First-principles data

1. As2 Cu1 O6 (No. 12): HSE06 hybrid DFT free path beyond which half of the heat is carried at 300 K by the Boltzmann equation in HSE06 44.2 nm, share of the heat-carrying phonons' scattering that is by four-phonon collisions at 300 K by the Boltzmann equation in HSE06 11.0 %